At the r2SCAN level, WYAlTa metallic glass (atomic ratio W:Y:Al:Ta = 51:20:17:12) (remark: a learned potential made the glass; some cells are partly ordered) shows a states at Fermi level of 0.71 per eV per atom and a bare Sommerfeld coefficient of 2.0 ×10⁻⁴ k_B/K per atom.
According to PET-OMAD-S (machine-learned potential), ordered Sr0.5Ca0.5MoO4 in I-4, tetragonal has a mean linear thermal expansion coefficient at 300 K of 14.82 10⁻⁶/K, a mean Grüneisen parameter at 300 K of 1.403, a heat capacity at constant pressure at 300 K of 117.18 J/(mol K) and an entropy at 298.15 K of 132.12 J/(mol K).
At the a learned potential, quasi-harmonic to first order, at constant pressure, without any electrons' part, on a structure that the potential relaxed and DFT didn't level, calcite-type AlBO3 shows a heat capacity at constant pressure at 300 K by a learned potential of 69.0 J/(mol K).
According to PBEsol+DMFT, the (100) facet of FeIr2 in C2/m, monoclinic (9.3 Å slab) (remark: not the ground state) has an electronic heat capacity coefficient γ of 28.851 mJ/(mol K²).
At the r2SCAN level, BaAg2SnGe in P4/nmm, tetragonal shows an energy above hull of 51 meV/atom, a cohesive energy of 3.34 eV/atom, a states at Fermi level of 0.44 per eV per atom, an unenhanced Sommerfeld coefficient of 5.20 mJ/(mol K²), a density of 7.29 g/cm³ and a formation energy with spin-orbit coupling of -0.354 eV/atom.
According to r²SCAN+rVV10, LiGaI3 in P2_1/m, monoclinic has an isochoric heat capacity (50 K) of 66.0 J/(mol K), an isochoric heat capacity (100 K) of 97.0 J/(mol K), an isochoric heat capacity (200 K) of 116.0 J/(mol K), an isochoric heat capacity (298 K) of 120.5 J/(mol K), an isochoric heat capacity (600 K) of 123.5 J/(mol K) and an isochoric heat capacity (1000 K) of 124.5 J/(mol K).
At the r2SCAN level, LaCaTi metallic glass (atomic ratio La:Ca:Ti = 44:30:26) (remark: a learned potential made the glass; the alloy has partly unmixed) shows a vibrational entropy at 300 K of 5.57 k_B per atom and a zero-point energy of 20.0 meV/atom.
At the r2SCAN level, Ba14SrMg in Amm2, orthorhombic shows an energy above hull of 11 meV/atom, a cohesive energy of 2.01 eV/atom, a states at Fermi level of 0.84 per eV per atom, an unenhanced Sommerfeld coefficient of 31.8 mJ/(mol K²) and a density of 3.39 g/cm³.
According to r2SCAN, Ca6MgAu2 in Immm, orthorhombic has an energy above hull of 22 meV/atom, a cohesive energy of 2.78 eV/atom, a states at Fermi level of 0.79 per eV per atom, an unenhanced Sommerfeld coefficient of 16.74 mJ/(mol K²), a density of 3.83 g/cm³ and a formation energy with spin-orbit coupling of -0.456 eV/atom.
According to r2SCAN, BaLaPd2Sn4 in Amm2, orthorhombic has an energy above hull of 9 meV/atom, a cohesive energy of 4.20 eV/atom, a states at Fermi level of 0.40 per eV per atom, an unenhanced Sommerfeld coefficient of 7.60 mJ/(mol K²), a density of 7.50 g/cm³ and a formation energy with spin-orbit coupling of -0.796 eV/atom.
According to r2SCAN, AuSn with 1/10 of the Au sublattice occupied by Cu and 5/10 of the Sn sublattice by In has a volume change on forming from the elements of 0.901 %, a heat of formation of -0.229 eV/atom and an energy above competing phases of -0.0083 eV/atom.
As measured, ZnSnAs2 (I-42d) has a standard entropy of 163.7 J/(mol K). At the r²SCAN+rVV10 level, chalcopyrite ZnSnAs2 in I-42d, tetragonal shows a vibrational entropy (50 K) of 19.6 J/(mol K), a vibrational entropy (100 K) of 52.8 J/(mol K), a vibrational entropy (200 K) of 106.8 J/(mol K), a vibrational entropy (298 K) of 143.2 J/(mol K), a vibrational entropy (600 K) of 210.8 J/(mol K) and a vibrational entropy (1000 K) of 261.6 J/(mol K).